crystal & symmetry & method & result \\
\hline
monoclinic Sc2Nb4In3C3 & C2/c & r2SCAN & Fermi-level DOS projected onto Sc 3d orbitals (per eV per Sc atom) 0.54; Fermi-level DOS projected onto Nb 4d orbitals (per eV per Nb atom) 0.83; Fermi-level DOS projected onto In 5s orbitals (per eV per In atom) 0.027; Fermi-level DOS projected onto In 5p orbitals (per eV per In atom) 0.16; Fermi-level DOS projected onto C 2p orbitals (per eV per C atom) 0.061 \\
trigonal RbKAu2Te2 & P-3m1 & r2SCAN+rVV10 & Fermi-level DOS projected onto Au 5d orbitals (per eV per Au atom) 0.016; Fermi-level DOS projected onto Te 5s orbitals (per eV per Te atom) 0.00; Fermi-level DOS projected onto Te 5p orbitals (per eV per Te atom) 0.039 \\
PdPt9Sb2 & P4/mmm & r2SCAN & Fermi-level DOS projected onto Pd 4d orbitals (per eV per Pd atom) 0.84; Fermi-level DOS projected onto Pt 5d orbitals (per eV per Pt atom) 0.75; Fermi-level DOS projected onto Sb 5s orbitals (per eV per Sb atom) 0.049; Fermi-level DOS projected onto Sb 5p orbitals (per eV per Sb atom) 0.11 \\
orthorhombic TiZnGaAl & Pmmm & r2SCAN & Fermi-level DOS projected onto Ti 3d orbitals (per eV per Ti atom) 0.76; Fermi-level DOS projected onto Zn 3d orbitals (per eV per Zn atom) 0.011; Fermi-level DOS projected onto Ga 4s orbitals (per eV per Ga atom) 0.009; Fermi-level DOS projected onto Ga 4p orbitals (per eV per Ga atom) 0.12; Fermi-level DOS projected onto Al 3p orbitals (per eV per Al atom) 0.11 \\
MnSc3S6 & R3 & r2SCAN & Fermi-level DOS projected onto Mn 3d orbitals (per eV per Mn atom) 1.08; Fermi-level DOS projected onto Sc 3d orbitals (per eV per Sc atom) 0.16; Fermi-level DOS projected onto S 3p orbitals (per eV per S atom) 0.39 \\
trigonal NaBa4Mn2O9 & P321 & r2SCAN+U & Fermi-level DOS projected onto Ba 5d orbitals (per eV per Ba atom) 0.051; Fermi-level DOS projected onto Mn 3d orbitals (per eV per Mn atom) 0.72; Fermi-level DOS projected onto O 2p orbitals (per eV per O atom) 0.76 \\
rhombohedral CaNi2Sn & R-3m & r2SCAN & Fermi-level DOS projected onto Ca 3d orbitals (per eV per Ca atom) 0.21; Fermi-level DOS projected onto Ni 3d orbitals (per eV per Ni atom) 0.62; Fermi-level DOS projected onto Sn 5s orbitals (per eV per Sn atom) 0.024; Fermi-level DOS projected onto Sn 5p orbitals (per eV per Sn atom) 0.48 \\
BaAuBi & P63/mmc & r2SCAN+rVV10 & Fermi-level DOS projected onto Ba 5d orbitals (per eV per Ba atom) 0.023; Fermi-level DOS projected onto Au 5d orbitals (per eV per Au atom) 0.013; Fermi-level DOS projected onto Bi 6s orbitals (per eV per Bi atom) 0.004; Fermi-level DOS projected onto Bi 6p orbitals (per eV per Bi atom) 0.051 \\
monoclinic Fe2As3Te & Pm & r2SCAN & Fermi-level DOS projected onto Fe 3d orbitals (per eV per Fe atom) 0.47; Fermi-level DOS projected onto As 4s orbitals (per eV per As atom) 0.006; Fermi-level DOS projected onto As 4p orbitals (per eV per As atom) 0.087; Fermi-level DOS projected onto Te 5s orbitals (per eV per Te atom) 0.008; Fermi-level DOS projected onto Te 5p orbitals (per eV per Te atom) 0.093 \\
orthorhombic SrAg5Se4 & Immm & r2SCAN & Fermi-level DOS projected onto Ag 4d orbitals (per eV per Ag atom) 0.23; Fermi-level DOS projected onto Sr 4d orbitals (per eV per Sr atom) 0.14; Fermi-level DOS projected onto Se 4p orbitals (per eV per Se atom) 0.84 \\
tetragonal Ru2AlSi & P4/mmm & r2SCAN & Fermi-level DOS projected onto Ru 4d orbitals (per eV per Ru atom) 0.67; Fermi-level DOS projected onto Al 3p orbitals (per eV per Al atom) 0.098; Fermi-level DOS projected onto Si 3p orbitals (per eV per Si atom) 0.096 \\
ScRhPdCu & Pmmm & r2SCAN & Fermi-level DOS projected onto Sc 3d orbitals (per eV per Sc atom) 0.33; Fermi-level DOS projected onto Rh 4d orbitals (per eV per Rh atom) 0.66; Fermi-level DOS projected onto Pd 4d orbitals (per eV per Pd atom) 0.19; Fermi-level DOS projected onto Cu 3d orbitals (per eV per Cu atom) 0.13 \\
orthorhombic Y5Ir2Te2 & Cmce & r2SCAN+rVV10 & Fermi-level DOS projected onto Y 4d orbitals (per eV per Y atom) 0.58; Fermi-level DOS projected onto Ir 5d orbitals (per eV per Ir atom) 0.14; Fermi-level DOS projected onto Te 5s orbitals (per eV per Te atom) 0.007; Fermi-level DOS projected onto Te 5p orbitals (per eV per Te atom) 0.081 \\
orthorhombic BaCuSn2 & Cmcm & r2SCAN & Fermi-level DOS projected onto Ba 5d orbitals (per eV per Ba atom) 0.46; Fermi-level DOS projected onto Cu 3d orbitals (per eV per Cu atom) 0.15; Fermi-level DOS projected onto Sn 5s orbitals (per eV per Sn atom) 0.047; Fermi-level DOS projected onto Sn 5p orbitals (per eV per Sn atom) 0.48 \\
orthorhombic Ca2RuN3 & Cmce & r2SCAN & Fermi-level DOS projected onto Ca 3d orbitals (per eV per Ca atom) 0.20; Fermi-level DOS projected onto Ru 4d orbitals (per eV per Ru atom) 1.11; Fermi-level DOS projected onto N 2p orbitals (per eV per N atom) 0.32 \\
Mg5Pd4Zn4 & I4/m & r2SCAN & Fermi-level DOS projected onto Pd 4d orbitals (per eV per Pd atom) 0.11; Fermi-level DOS projected onto Zn 3d orbitals (per eV per Zn atom) 0.006 \\